When InAl4AsSb2P2 (Imm2) is calculated with r2SCAN, the cell volume is 507.1 Å³, the number of formula units Z is 2 and the volume per atom is 25.35 Å³.
We ran PBEsol on CoSiP2 (C2) and found that its cell volume is 129.9 Å³, its number of formula units Z is 2 and its volume per atom is 16.24 Å³.
We ran SevenNet-l3i5 (machine-learned potential) on PtRu3SiGe3 (Pm) and found that its cell volume is 120.8 Å³ and its number of formula units Z is 1.
We ran r2SCAN on CsK2 (P63/mmc) and found that its cell volume is 543.2 Å³ and its number of formula units Z is 2.
We ran MACE-MPA-0 (machine-learned potential) on double perovskite calcium magnesium tungstate and found that its cell volume (Z = 2) is 241.8 Å³.
We ran LAK on half-Heusler ZrCoSb and found that its cell volume (12 atoms) is 233.3 Å³ and its volume per atom is 19.44 Å³.
When Mg2PbGeSb4 (I-4) is calculated with r²SCAN0+SOC, the cell volume is 529.8 Å³, the number of atoms in the cell is 16 and the volume per atom is 33.11 Å³.
We ran PBEsol on fluorite-type platinum dialuminide (Fm-3m) and found that its cell volume is 205.0 Å³ and its number of atoms in the cell is 12.
When SrSc2TiO6 (Pmc21) is calculated with PBEsol, the cell volume is 231.7 Å³, the number of formula units Z is 2 and the volume per atom is 11.58 Å³.
When Hf4Ni4Ga2SbAs (Pm) is calculated with r2SCAN, the cell volume (12 atoms) is 189.7 Å³ and the volume per atom is 15.81 Å³.
When NaAuH2O2 (Pm) is calculated with SevenNet-l3i5 (machine-learned potential) (remark: doubtful: it relaxed to a cell whose proportions differ from the given one's by over 8%), the cell volume is 75.52 Å³ and the number of atoms in the cell is 6.
When ordered InP0.2As0.8 (I4/mmm) is calculated with r2SCAN, the cell volume (20 atoms) is 450.2 Å³.
When SnC2N4 (Pn-3m) is calculated with MACE-MPA-0 (machine-learned potential), the cell volume is 413.8 Å³, the number of formula units Z is 2 and the volume per atom is 29.55 Å³.
We ran r2SCAN on BaCa2Si3O9 (P-1) and found that its cell volume (30 atoms) is 398.7 Å³.
We ran optB88-vdW on chalcopyrite Ga0.5Al0.5As and found that its cell volume (16 atoms) is 381.3 Å³.
When NpPtBi (F-43m) is calculated with r2SCAN, the cell volume is 315.6 Å³ and the number of atoms in the cell is 12.
When HfTiIr4Zn2 (I4mm) is calculated with PBEsol, the cell volume is 467.1 Å³, the number of atoms in the cell is 32 and the volume per atom is 14.60 Å³.
We ran PBEsol on Ra2BaUO6 (P1) and found that its cell volume is 411.6 Å³, its number of atoms in the cell is 20 and its volume per atom is 20.58 Å³.
We ran r2SCAN on Ra4PbO5 (I4) and found that its cell volume is 447.6 Å³ and its number of formula units Z is 2.
When InGaAl2N4 (Pm) is calculated with PET-OMat-S (machine-learned potential), the cell volume (8 atoms) is 97.11 Å³ and the volume per atom is 12.14 Å³.
We ran HSE06 on wurtz-kesterite Ag2ZnSiS4 and found that its cell volume is 338.7 Å³ and its number of atoms in the cell is 16.
We ran PET-OMat-S (machine-learned potential) on Ni4Al3In (Im-3m) and found that its cell volume is 207.7 Å³ and its number of formula units Z is 2.
We ran r2SCAN on Nb4GaC2S (P-6m2) and found that its cell volume is 113.0 Å³ and its number of atoms in the cell is 8.
When C4H5BrN2S (Pca21) is calculated with r²SCAN+rVV10, the cell volume (52 atoms) is 660.4 Å³.
When In3AlN4 (Pm) is calculated with r2SCAN, the cell volume (8 atoms) is 113.2 Å³.
We ran PBEsol on Y2AgGe (Amm2) and found that its cell volume (Z = 2) is 186.5 Å³.
When RbPbIO6 (P6322) is calculated with r²SCANh, the cell volume (18 atoms) is 320.2 Å³.
When FeGaIrO6 (P-31c) is calculated with r²SCAN+U, the cell volume is 186.5 Å³ and the number of atoms in the cell is 18.
We ran PBEsol on LaRu2Si2N (I4/mmm) and found that its cell volume is 189.6 Å³ and its number of atoms in the cell is 12.
When nickel monoxide (R-3m) is calculated with PBEsol, the cell volume (hexagonal axes, Z = 3) is 52.45 Å³.
When KInF3 (R3) is calculated with WC, the cell volume (hexagonal axes) is 569.1 Å³, the number of atoms in the cell is 30 and the volume per atom is 18.97 Å³.
When HgCrTeO6 (C2/c) is calculated with r2SCAN, the cell volume is 467.6 Å³, the number of formula units Z is 4 and the volume per atom is 12.99 Å³.